We ran r2SCAN+U on Ag2ZnFeF7 in Imma and found that its site-averaged Fe spin moment (incl. induced contributions) is 5 μ_B.
We ran r2SCAN+U+rVV10 on KMnInI4 in No. 11 and found that its site-averaged Mn spin moment (incl. induced contributions) is 5 μ_B.
We ran DFT-r2SCAN on CsV2Cl6 in No. 12 and found that its site-averaged V spin moment (incl. induced contributions) is 2.5 μ_B.
When BaMnFeF7 in C2/c is calculated with r2SCAN+U, the site-averaged Fe spin moment (incl. induced contributions) is 5 μ_B.
When ScVCo in No. 74 is calculated with DFT-r2SCAN, the site-averaged V spin moment (incl. induced contributions) is 0.73 μ_B and the site-averaged Co spin moment (incl. induced contributions) is 0.20 μ_B.
We ran r2SCAN+U on FeAu2ScO6 in No. 15 and found that its site-averaged Fe spin moment (incl. induced contributions) is 5 μ_B.
We ran DFT-r2SCAN on Be4MnSe5 in I-4 and found that its site-averaged Mn spin moment (incl. induced contributions) is 5 μ_B.
We ran r2SCAN+U on MgGa2VO6 in No. 1 and found that its site-averaged V spin moment (incl. induced contributions) is 1 μ_B.
We ran DFT-r2SCAN on Cs3RbMn2Br9 in No. 164 and found that its site-averaged Mn spin moment (incl. induced contributions) is 4.49 μ_B.
When NiTeO4 in P2/m is calculated with r2SCAN+U+rVV10, the site-averaged Ni spin moment (incl. induced contributions) is 2 μ_B.
When RbGdW2O8 in C2/c is calculated with DFT-r2SCAN, the site-averaged Gd spin moment (incl. induced contributions) is 7 μ_B.